the Y-In-Sn compound YInSn (space group #63) was studied in r2SCAN meta-GGA, where its elastic constant (C44) equals 21.7 GPa, its elastic constant (C55) equals 65.6 GPa and its elastic constant (C66) equals 37.5 GPa.

C7H17EuO11 (space group P-1) was studied in r2SCAN+rVV10, where its elastic constant (C44) equals 13.0 GPa, its elastic constant (C55) equals 15.7 GPa, its elastic constant (C66) equals 22.8 GPa, its elastic constant (C14) equals 0.6 GPa, its elastic constant (C15) equals 0.8 GPa and its elastic constant (C16) equals -2.4 GPa.

Within r2SCAN+rVV10, Sr2AuBi2 (space group C2/m) is found to have an elastic constant (C11) of 71.8 GPa, an elastic constant (C12) of 27.9 GPa, an elastic constant (C13) of 25.2 GPa, an elastic constant (C22) of 78.8 GPa, an elastic constant (C23) of 29.3 GPa and an elastic constant (C33) of 57.5 GPa.

CsHSO4 (space group #14) was studied in r2SCAN meta-GGA, where its elastic constant (C46) equals -0.7 GPa.

Within r2SCAN meta-GGA, Ti2WNi (space group P4/mmm) is found to have an elastic constant (C11) of 252 GPa, an elastic constant (C12) of 182 GPa, an elastic constant (C13) of 122 GPa, an elastic constant (C33) of 277 GPa, an elastic constant (C44) of 59.4 GPa and an elastic constant (C66) of 61.1 GPa.

Within r2SCAN meta-GGA, the Y-Rh-Au compound Y4Rh3Au (space group #123) is found to have an elastic constant (C11) of 154 GPa, an elastic constant (C12) of 94.2 GPa, an elastic constant (C13) of 80.2 GPa, an elastic constant (C33) of 168 GPa, an elastic constant (C44) of 35.1 GPa and an elastic constant (C66) of 33.4 GPa.

Within r2SCAN meta-GGA, the Ti-V-Sn compound TiV2Sn (space group #131) is found to have an elastic constant (C11) of 233 GPa, an elastic constant (C12) of 55.6 GPa, an elastic constant (C13) of 66.6 GPa, an elastic constant (C33) of 183 GPa, an elastic constant (C44) of 49.5 GPa and an elastic constant (C66) of 44.7 GPa.

high-temperature monoclinic BiPO4 was studied in r2SCAN meta-GGA, where its elastic constant (C46) equals 13.8 GPa.

cobalt phosphide (Co12P7) (space group #174) was studied in r2SCAN meta-GGA, where its elastic constant (C11) equals 331 GPa, its elastic constant (C12) equals 146 GPa, its elastic constant (C13) equals 156 GPa, its elastic constant (C33) equals 359 GPa and its elastic constant (C44) equals 89.8 GPa.

Within r2SCAN meta-GGA, palladium copper antimonide (Pd3CuSb8) (space group #148) is found to have an elastic constant (C11) of 133 GPa, an elastic constant (C12) of 63.5 GPa, an elastic constant (C13) of 71.2 GPa, an elastic constant (C33) of 123 GPa, an elastic constant (C44) of 46.2 GPa and an elastic constant (C14) of 13.2 GPa.

Within r2SCAN meta-GGA, titanium tantalum gallium carbide (Ti3TaGa2C2) (space group #156) is found to have an elastic constant (C11) of 337 GPa, an elastic constant (C12) of 76.4 GPa, an elastic constant (C13) of 94.5 GPa, an elastic constant (C33) of 291 GPa, an elastic constant (C44) of 125 GPa and an elastic constant (C14) of -4.0 GPa.

Within r2SCAN+U, strontium manganese gallium oxide (Sr2MnGaO5) (space group #69) is found to have an elastic constant (C11) of 218 GPa, an elastic constant (C12) of 61.8 GPa, an elastic constant (C13) of 86.6 GPa, an elastic constant (C22) of 188 GPa, an elastic constant (C23) of 96.8 GPa and an elastic constant (C33) of 195 GPa.